Computed values

Sc₃RuGa₂Zn₃ (P6̄2m) by HSE06 hybrid DFT => conventional cell volume (Z = 1) 158.7 Å³
MnFeCl₅ (C2/c) by r2SCAN+U+rVV10 => unit-cell volume (28 atoms) 725.5 Å³